Computed values

When CsF12In3K2 (R-3m, #166) is calculated with DFT-r2SCAN, the basal-plane hole effective mass is 12 m_e and the hole eff. mass (c direction) is 9.1 m_e. We ran DFT-r2SCAN on Ge3V5 (I4/mcm, #140) and found that its transport spin polarisation P_t (negative for minority spin) is 0.00 %, its ħω_p (minimum over directions) is 0.93 eV, its largest plasma energy ħω_p along any direction is 1.22 eV, its resistivity–mean free path product is 72.2 10⁻¹⁶ Ω m², its resistivity × electron MFP, best axis is 63.2 10⁻¹⁶ Ω m² and its (ρλ)_max (worst axis) is 101.1 10⁻¹⁶ Ω m². We ran PET-OMat-S (machine-learned potential) on Pd3Ru (Pm-3m, #221) and found that its cell volume per atom is 14.9 Å^3/atom. When ZrTi2Pd9 (P4/mmm) is calculated with DFT-r2SCAN, the elastic constant C11 is 281 GPa, the elastic constant C12 is 149 GPa, the elastic constant C13 is 151 GPa, the elastic constant C33 is 280 GPa, the elastic constant C44 is 111 GPa and the elastic constant C66 is 111 GPa. When Ge0.17Te0.83 glass is calculated with r2SCAN+rVV10 (remark: a learned potential made the glass; this method failed its lab check; its conductivities tend to be low), the Allen–Feldman (AF) thermal conductivity at T = 300 K is 0.127 W/m·K and the thermal diffusivity at 300 K is 0.113 mm²/s. When PtSeSn (Pca2_1, #29) is calculated with DFT-HSE06, the computed E_gap is 0.65 eV. When Pd4Sb12Sn (Im-3, #204) is calculated with r2SCAN+rVV10, the CIE 1976 lightness is 82, the CIELAB a* (+ red, − green) is -1, the CIE b* is -1 and the CIE 1976 a,b chroma is 1. We ran r2SCAN+rVV10 on NpRb2Se3 (C2/m, #12) and found that its energy separation to the next valence band of the same spin is 0.07 eV. We ran rev-vdW-DF2 on Nb2PdSe6 (C2/m, #12) ((100) biaxial strain, ε = +1.5%) and found that its cell volume per atom is 21.9 Å^3/atom. We ran r2SCAN+U+rVV10 on F8In2SrTi (P2/m, #10) and found that its E_f is -3.11 eV/atom. When Ba2In3MgSn4 (P-4m2, #115) is calculated with DFT-r2SCAN, the DOS(E_F) is 0.28 per eV per atom. We ran DFT-r2SCAN on CeNiSi (I4_1md, #109) and found that its electric field gradient V_zz at Ni is 7.66 ×10²¹ V/m², its η_Q(Ni) is 0.06, its magnitude of C_Q(Ni) is 30.0 MHz, its highest Ni NQR frequency is 15.0 MHz, its electric field gradient V_zz at Si is 1.60 ×10²¹ V/m² and its η_Q(Si) is 0.37. When the (100) face of Ge2Si3Sn (I-4m2, #119) (4.0-Å-thick slab passivated with hydrogen) is calculated with r2SCAN+SOC (remark: doubtful: it includes the strain energy of another functional's geometry), the excess energy per unit surface area vs. the bulk and free H2 molecules is 0.231 J/m². We ran r2SCAN+rVV10 on the (010) face of Rb2CO3 (dirubidium carbonate) (P2_1/c, #14) and found that its E_surf is 0.43 J/m². When Au7Ga2In2 (C2/m, #12) is calculated with DFT-r2SCAN, the CIE 1976 lightness is 88, the CIELAB a* (+ red, − green) is 1, the CIE b* is 0.00 and the CIE 1976 a,b chroma is 1. We ran DFT-r2SCAN on Au3Ba2Ge4Zn (P-4m2, #115) and found that its electric field gradient V_zz at Ba is 4.27 ×10²¹ V/m², its η_Q(Ba) is 0.50, its magnitude of C_Q(Ba) is 24.4 MHz, its highest Ba NQR frequency is 12.7 MHz, its electric field gradient V_zz at Zn is -2.39 ×10²¹ V/m² and its η_Q(Zn) is 0.00. We ran DFT-r2SCAN on TiZr2 (Cmcm, #63) and found that its electric field gradient V_zz at Zr is 5.69 ×10²¹ V/m², its η_Q(Zr) is 0.36, its magnitude of C_Q(Zr) is 24.2 MHz, its highest Zr NQR frequency is 7.09 MHz, its electric field gradient V_zz at Ti is -1.03 ×10²¹ V/m² and its η_Q(Ti) is 0.09. We ran r2SCAN+rVV10 with HSE06 band edges on a substitutional lithium impurity at the magnesium site in ordered Mg0.5Zn0.5Se (Pmc2_1, #26) (in the growth limit that most favours this defect) (remark: further charges may be stable) and found that its formation energy with the Fermi level at midgap is 0.08 eV. When C38H22 (P2_1/c, #14) (external pressure of 0.5 GPa) is calculated with DD-r2SCANH, the computed E_gap is 2.29 eV. When Al2MoO10Se2 (Pnma, #62) is calculated with DFT-r2SCAN, the E_hull is 0.0 meV atom⁻¹, the cohesive energy per atom is 5.07 eV/atom and the density is 4.12 g cm⁻³. We ran DFT-r2SCAN on Ga2O8Si2Sr (P2_1/c, #14) and found that its elastic constant C46 is -4.6 GPa. When TaIrCu (Cmcm) is calculated with DFT-r2SCAN, the cell volume per atom is 15.1 Å^3/atom. When AgBiO8Se2 (I-4, #82) is calculated with DFT-r2SCAN, the m_e* (DOS) is 0.66 m_e, the effective density of states for electrons at T = 300 K is 1.4e+19 cm⁻³, the energy difference between the first and second conduction bands is 1.36 eV, the m_h* is 3.6 m_e, the m_dh* is 9.0 m_e and the VB effective density of states at 300 K is 6.7e+20 cm⁻³. We ran r2SCAN+rVV10 on a film of Pnnm FeP2(010) on I4/mmm Ca4Sb2O(001) and found that its separation work is 0.930 J/m², its closest atomic contact across the interface is 2.77 Å and its interface dipole potential is 1.40 eV. When GaHf4P (I422, #97) is calculated with DFT-r2SCAN, the N_5d(E_F) of Hf in states/(eV·Hf atom) is 0.48, the N_4s(E_F) of Ga in states/(eV·Ga atom) is 0.017, the N_4p(E_F) of Ga in states/(eV·Ga atom) is 0.14 and the N_3p(E_F) of P in states/(eV·P atom) is 0.053. When Cr2F2OSe2Sr2 (I4/mmm, #139) is calculated with r2SCAN+SOC, the magnetocrystalline anisotropy constant is 0.27 MJ/m³ and the anisotropy energy E_ani is 0.13 meV per magnetic atom. When Ni6Zn5Ge (Cmmm) is calculated with DFT-r2SCAN, the volume-normalized absorption cross section of a small nanosphere in water (400–700 nm) is 26 μm²/μm³ and the volume-normalized absorption cross section of a small nanosphere in water (700–1350 nm) is 6.4 μm²/μm³. We ran DFT-r2SCAN on the 193Ir Mössbauer spectrum of Al2Ir2Sr (P4/nmm, #129) and found that its site-averaged isomer shift δ_IS (rel. to Ir metal) is 1.08 mm/s. When InMg2Rh2 (Immm, #71) is calculated with DFT-r2SCAN, the NN Rh–Rh separation is 2.58 Å, the Rh–In nearest-neighbor distance is 2.63 Å and the Mg–Rh nearest-neighbor distance is 2.75 Å. When the 121Sb Mössbauer spectrum of As2SbZr5 (I4/mcm, #140) is calculated with DFT-r2SCAN, the Sb IS vs. InSb is 2.49 mm/s, the e²qQ for Sb is -2.97 mm/s, the electric field gradient V_zz at Sb is 6.78 ×10²¹ V/m² and the η_Q(Sb) is 0.00. We ran WC on Ir2LaZn2 (I4/mmm, #139) and found that its D(E) averaged from about 0.2 eV below to about 0.2 eV above E_F is 0.535 states/eV per atom. We ran DFT-r2SCAN on Cu4InSc (F-43m, #216) and found that its number of 5p electrons per indium atom in filled states is 3.0 and its In 5p-band center vs. E_F (occupied states) is -3.04 eV.